{"formula": "SnPt4Zr4GeSi2", "sg": "Pm, monoclinic", "case": "+2.4% uniaxial deformation along [001]", "xc": "GW (G0W0@r2SCAN)", "theoretical smallest direct gap [eV]": 1.490}
{"formula": "Cu3BaO4", "sg": "Cmmm, orthorhombic", "xc": "r2SCAN", "formation energy [eV per atom]": -1.31}
{"formula": "Rb8Co3O8", "sg": "C2/m", "xc": "r2SCAN+U", "effective density of valence states at 300 K [per cm³]": 1.6e+21, "distance to the next valence band of its spin [eV]": 0.00, "distance to the valence top of the other spin [eV]": 0.67}
{"formula": "AsS5F", "sg": "P1", "xc": "HSE06", "theoretical band gap [eV]": 1.89}
{"formula": "Hg3K4CsF12", "sg": "Im-3, cubic", "xc": "r2SCAN", "formation energy [eV per atom]": -2.20}
{"formula": "C14H16BrNO4", "sg": "P2_1, monoclinic", "xc": "HSE06", "theoretical least direct gap [eV]": 3.44, "theoretical band gap with spin-orbit coupling [eV]": 3.43}
{"formula": "SiGe3O8", "sg": "P-4, tetragonal", "case": "+2.4% (001) biaxial strain", "xc": "r2SCAN", "lowest optical phonon at the zone centre (negative if imaginary) [cm⁻¹]": 37.30}
{"formula": "In4AuPt", "sg": "P4/mmm, tetragonal", "xc": "r2SCAN", "wavelength (dip in reflectance) [nm]": 550, "reflectance (dip in reflectance) [%]": 48}
{"formula": "CaY2NiO5", "sg": "P21/c", "xc": "r2SCAN+U", "theoretical band gap [eV]": 2.99}
{"formula": "Sr2SnO8H8", "sg": "P2_1/c, monoclinic", "xc": "r2SCAN+rVV10", "electron mass (along b) [m_e]": 0.44, "electron mass (at 3° from the normal to the bc plane) [m_e]": 0.45, "electron mass (at 3° from c) [m_e]": 0.47}
{"formula": "OsHf16Mg15N32(1 0 0)", "sg": "P-4m2, tetragonal", "xc": "r2SCAN", "surface energy [J/m²]": 1.38}
{"formula": "Co21Mn2B6", "sg": "Fm-3m, cubic", "xc": "HSE06", "density of states within about 0.4 eV of the Fermi level [states/eV per atom]": 0.314, "spin polarisation near the Fermi level [%]": -39.62, "largest spin moment on one atom [μB]": 3.937}
{"formula": "gadolinite (FeBe2Y2Si2O10)", "xc": "r2SCAN+U", "mean phonon frequency (Y) [cm-1]": 180, "mean phonon frequency (Be) [cm-1]": 696, "mean phonon frequency (Fe) [cm-1]": 210, "mean phonon frequency (Si) [cm-1]": 593, "mean phonon frequency (O) [cm-1]": 503}
{"formula": "VAsO5 (vanadium(V) oxide arsenate)", "sg": "P4/nmm, tetragonal", "xc": "HSE06+D3", "theoretical smallest direct gap [eV]": 3.761}
{"formula": "CaLa3Rh2Si6", "sg": "P6/mmm", "xc": "r2SCAN", "mean Bader basin volume (Ca) [Å³]": 14.0, "mean Bader basin volume (La) [Å³]": 21.7, "mean Bader basin volume (Rh) [Å³]": 23.6, "mean Bader basin volume (Si) [Å³]": 21.8}
{"formula": "ZnMn3C(1 1 1)", "sg": "Pm-3m, cubic", "case": "outermost layer a half-occupied layer of C, subsurface Mn3Zn", "xc": "r2SCAN", "tensile surface stress averaged over directions [N/m]": 1.0}
{"formula": "Lu8O8H7F", "sg": "R3m, rhombohedral", "case": "at a pressure of 20 GPa", "xc": "r2SCAN", "theoretical band gap [eV]": 3.41}
{"formula": "Pd6La2Si", "sg": "R-3m, rhombohedral", "xc": "r2SCAN", "resistivity times mean free path along worst axis [×10⁻¹⁶ Ω m²]": 25.4}
{"formula": "Ga8As3Sb5", "sg": "P1, triclinic", "case": "neutral As monovacancy (site 1 of 3), supercell size: 32 atoms", "xc": "r2SCAN+SOC", "density of states within about 0.4 eV of the Fermi level [states/eV per atom]": 0.107}
{"formula": "Ba2Cu2SeSF2", "sg": "P4mm", "xc": "r2SCAN", "rms displacement along one axis at 298 K (Ba) [Å]": 0.095, "rms displacement along one axis at 298 K (Cu) [Å]": 0.170, "rms displacement along one axis at 298 K (Se) [Å]": 0.105, "rms displacement along one axis at 298 K (S) [Å]": 0.112, "rms displacement along one axis at 298 K (F) [Å]": 0.109}
{"formula": "OsRbCs2O4", "sg": "C2, monoclinic", "xc": "r2SCAN", "Curie Weiss temperature [K]": 1.1}
{"formula": "Zr3TiBi2Sb2", "sg": "P3m1", "xc": "r2SCAN", "lowest optical phonon at the zone centre (negative if imaginary) [cm⁻¹]": 68.02}
{"formula": "Fm-3m KF (100) on I-42d CuInS2 (101), coincidence cell 2", "xc": "r2SCAN+rVV10", "work of separation [J/m²]": 0.297, "shortest distance across [Å]": 2.07, "interface dipole [eV]": -1.40}
{"formula": "Pt4NiAl3", "sg": "I4/mmm, tetragonal", "xc": "LAK", "density of states within about 0.4 eV of the Fermi level [states/eV per atom]": 0.408}
{"formula": "Nb5Hf2", "sg": "R-3m, rhombohedral", "xc": "r2SCAN", "lowest optical phonon at the zone centre (negative if imaginary) [cm⁻¹]": 22.77}
{"formula": "GeRuS", "sg": "Pmn21", "xc": "r2SCAN", "rms displacement along one axis at 298 K (Ge) [Å]": 0.065, "rms displacement along one axis at 298 K (Ru) [Å]": 0.053, "rms displacement along one axis at 298 K (S) [Å]": 0.061}
{"formula": "SrCa3Te4", "sg": "Cmmm", "case": "at 300 K", "xc": "r2SCAN+rVV10", "lattice thermal conductivity [W/(m K)]": 7.5, "isotopically pure lattice thermal conductivity [W/(m K)]": 7.7, "lattice thermal conductivity in 100 nm grains [W/(m K)]": 4.2, "lattice thermal diffusivity [mm²/s]": 6.2, "isochoric heat capacity [MJ/(m³ K)]": 1.21, "heat capacity weighted anharmonic linewidth percent of frequency": 1.3}
{"formula": "BiSbTe5", "sg": "Cm, monoclinic", "case": "uniaxially strained by -3% along [010], zero transverse strain", "xc": "evGW0@r2SCAN", "theoretical smallest direct gap [eV]": 0.953}
{"formula": "CdRbSbBr3Cl3", "sg": "P1, triclinic", "case": "-0.8% uniaxial deformation along [100]", "xc": "PBEsol", "static dielectric constant": 10.9}
{"formula": "ZrYS", "sg": "P4/nmm, tetragonal", "xc": "r2SCAN", "states at the Fermi level per eV per atom of its element (Y 4d)": 0.42, "states at the Fermi level per eV per atom of its element (Zr 4d)": 0.72, "states at the Fermi level per eV per atom of its element (S 3p)": 0.037}
{"formula": "LaPb2NaI8", "sg": "P2/m, monoclinic", "xc": "r2SCAN+rVV10", "energy above hull [meV/atom]": 56, "cohesive energy [eV/atom]": 3.08, "density [g/cm³]": 5.11, "formation energy with spin-orbit coupling [eV/atom]": -1.095}
{"formula": "Ag2GeTeO6", "sg": "R3, rhombohedral", "xc": "r2SCAN", "hole mass (in the ab plane) [m_e]": 2.9, "hole mass (along c) [m_e]": 1.3}